DFT-HSE06 run on Al4TaC5 (I4/m) finished: density of states within about 0.2 eV of the Fermi level = 0.394 states/eV per atom